DFT results

r2SCAN gives PdRuSn<sub>2</sub>Ta<sub>2</sub> in I-42d a single-crystal elastic constant C11 of 252 GPa, a single-crystal elastic constant C12 of 129 GPa, a single-crystal elastic constant C13 of 130 GPa, a single-crystal elastic constant C33 of 256 GPa, a single-crystal elastic constant C44 of 77.6 GPa and a single-crystal elastic constant C66 of 76.2 GPa.

r2SCAN predicts that Ca<sub>4</sub>GeN<sub>4</sub> in P-1 has a single-crystal elastic constant C24 of 14.1 GPa, a single-crystal elastic constant C25 of 16.1 GPa, a single-crystal elastic constant C26 of 0.9 GPa, a single-crystal elastic constant C34 of -14.1 GPa, a single-crystal elastic constant C35 of -12.6 GPa and a single-crystal elastic constant C36 of -1.9 GPa.

r2SCAN+rVV10 predicts that triclinic BH<sub>3</sub>O<sub>3</sub> has a single-crystal elastic constant C11 of 20.0 GPa, a single-crystal elastic constant C12 of 4.6 GPa, a single-crystal elastic constant C13 of 3.9 GPa, a single-crystal elastic constant C22 of 61.0 GPa, a single-crystal elastic constant C23 of 28.7 GPa and a single-crystal elastic constant C33 of 65.4 GPa.

r2SCAN predicts that As<sub>2</sub>P<sub>3</sub>SbSc<sub>6</sub> in C2/m has a single-crystal elastic constant C11 of 196 GPa, a single-crystal elastic constant C12 of 39.8 GPa, a single-crystal elastic constant C13 of 40.8 GPa, a single-crystal elastic constant C22 of 164 GPa, a single-crystal elastic constant C23 of 72.4 GPa and a single-crystal elastic constant C33 of 165 GPa.

r2SCAN gives La2W3Si4 in P21/c a single-crystal elastic constant C11 of 249 GPa, a single-crystal elastic constant C12 of 96.3 GPa, a single-crystal elastic constant C13 of 87.1 GPa, a single-crystal elastic constant C22 of 253 GPa, a single-crystal elastic constant C23 of 88.8 GPa and a single-crystal elastic constant C33 of 274 GPa.

r2SCAN predicts that RbIO4 in I41/a has a single-crystal elastic constant C16 of -4.1 GPa.

r2SCAN predicts that CrCuS<sub>4</sub>Zr in P2/m has a single-crystal elastic constant C11 of 113 GPa, a single-crystal elastic constant C12 of 42.3 GPa, a single-crystal elastic constant C13 of 45.5 GPa, a single-crystal elastic constant C22 of 156 GPa, a single-crystal elastic constant C23 of 45.2 GPa and a single-crystal elastic constant C33 of 149 GPa.

r2SCAN predicts that Cu<sub>2</sub>Ga<sub>4</sub>Ti<sub>3</sub> in C2/m has a single-crystal elastic constant C46 of 2.3 GPa.

r2SCAN gives Ge(SO3)2 in P21/c a single-crystal elastic constant C11 of 184 GPa, a single-crystal elastic constant C12 of 39.3 GPa, a single-crystal elastic constant C13 of 29.0 GPa, a single-crystal elastic constant C22 of 36.3 GPa, a single-crystal elastic constant C23 of 34.2 GPa and a single-crystal elastic constant C33 of 76.8 GPa.

r2SCAN+rVV10 predicts that C<sub>6</sub>H<sub>12</sub>O<sub>14</sub>P<sub>2</sub>Zn in P-1 has a single-crystal elastic constant C24 of -4.6 GPa, a single-crystal elastic constant C25 of -1.6 GPa, a single-crystal elastic constant C26 of 1.9 GPa, a single-crystal elastic constant C34 of -1.5 GPa, a single-crystal elastic constant C35 of -15.5 GPa and a single-crystal elastic constant C36 of -3.3 GPa.

r2SCAN gives O<sub>7</sub>Sc<sub>5</sub> in C2/m a single-crystal elastic constant C44 of 41.4 GPa, a single-crystal elastic constant C55 of 114 GPa, a single-crystal elastic constant C66 of 118 GPa, a single-crystal elastic constant C15 of -11.1 GPa, a single-crystal elastic constant C25 of 0.0 GPa and a single-crystal elastic constant C35 of 8.7 GPa.

r2SCAN predicts that NbO<sub>8</sub>Sr<sub>6</sub> in Fm-3m has a single-crystal elastic constant C11 of 180 GPa, a single-crystal elastic constant C12 of 51.2 GPa and a single-crystal elastic constant C44 of 52.6 GPa.

r2SCAN predicts that AgAlIrLa<sub>2</sub> in P2<sub>1</sub>/m has a single-crystal elastic constant C11 of 62.6 GPa, a single-crystal elastic constant C12 of 55.5 GPa, a single-crystal elastic constant C13 of 51.9 GPa, a single-crystal elastic constant C22 of 94.1 GPa, a single-crystal elastic constant C23 of 49.2 GPa and a single-crystal elastic constant C33 of 73.2 GPa.

r2SCAN predicts that Co<sub>3</sub>Mo<sub>2</sub>Rh<sub>3</sub> in Pm has a single-crystal elastic constant C46 of 1.8 GPa.

r2SCAN gives Au<sub>2</sub>CoZn<sub>8</sub> in Immm a single-crystal elastic constant C11 of 181 GPa, a single-crystal elastic constant C12 of 90.8 GPa, a single-crystal elastic constant C13 of 106 GPa, a single-crystal elastic constant C22 of 116 GPa, a single-crystal elastic constant C23 of 93.3 GPa and a single-crystal elastic constant C33 of 139 GPa.

r2SCAN+rVV10 gives Cl<sub>5</sub>RbSn<sub>2</sub> in I4/mcm a single-crystal elastic constant C11 of 33.7 GPa, a single-crystal elastic constant C12 of 13.9 GPa, a single-crystal elastic constant C13 of 9.9 GPa, a single-crystal elastic constant C33 of 22.7 GPa, a single-crystal elastic constant C44 of 11.5 GPa and a single-crystal elastic constant C66 of 15.1 GPa.